Compound, Symmetry, Method, Result
orthorhombic SnSe2, #58, PBE, unit cell volume (6 atoms) 165.1 Å³; volume per atom 27.52 Å³
Ti(SO4)2, P-3, r2SCAN+D4, unit cell volume (Z = 1) 135.6 Å³; volume per atom 12.33 Å³